Computed values

Co2Ga2Ge (P-3m1), +2% biaxial strain in the (0001) plane, other dimensions held by PBEsol → electronic DOS in a window of about ±0.2 eV centered on the Fermi energy 0.725 states/eV per atom, strain energy per atom 12.17 meV/atom, direction-averaged in-plane stress σip (positive for tension) 7.080 GPa